DFT (r2SCAN) run on CrGaSe3 (P21/m) (remark: other calculations of this phase find no net moment) finished: total magnetic moment = 3.0 μB per formula unit